Simulation summary

Task: estimate the r²SCAN result for Sr₂ZrTi(BO₃)₄ (space group P-1, No. 2).
Answer: unit cell volume 235.2 Å³ and number of formula units Z 1

Task: estimate the GGA-PBEsol result for ZnSb₂O₆ (space group P-31m, No. 162).
Answer: volume of the conventional unit cell 105.2 Å³ and number of atoms in the cell 9

Task: estimate the WC result for BaSr (space group I41/amd).
Answer: unit-cell volume (16 atoms) 823.2 Å³ and volume per atom 51.45 Å³

Q: What does GGA-PBEsol give for AlPS₄ (space group I-4, No. 82)?
A: The unit cell volume is 264.0 Å³ and the number of formula units Z is 2.

Q: What does PET-MAD-S 1.6 (machine-learned potential) give for SrAu₂MgSn (space group I-4m2, No. 119)?
A: The conventional cell volume is 240.8 Å³ and the number of formula units Z is 2.

Q: What does r²SCAN give for Zn₂P₂S₆ (space group C2/m, No. 12)?
A: The cell volume V (Z = 2) is 415.6 Å³.

Task: estimate the r²SCAN result for LiCa₄Ag₃ (space group Pmm2, No. 25).
Answer: unit cell volume 221.3 Å³ and number of atoms in the cell 8

Task: estimate the r²SCAN+D4 result for S (space group Pbcn, No. 60).
Answer: unit-cell volume (80 atoms) 2082 Å³

Task: estimate the r²SCAN+rVV10 result for GdSeI (space group Pmmn, No. 59).
Answer: unit cell volume (Z = 2) 215.6 Å³

Q: What does r²SCAN give for Ca2PdSe (space group R-3m)?
A: The unit-cell volume (hexagonal axes) is 310.1 Å³, the number of formula units Z is 3 and the volume per atom is 25.84 Å³.

Task: estimate the MACE-MPA-0 (machine-learned potential) result for In₂GaP₂As (space group Cm, No. 8).
Answer: unit-cell volume 306.9 Å³ and number of atoms in the cell 12

Task: estimate the WC result for Ga₂Te₅ (space group I4/m, No. 87).
Answer: conventional cell volume 428.0 Å³ and number of formula units Z 2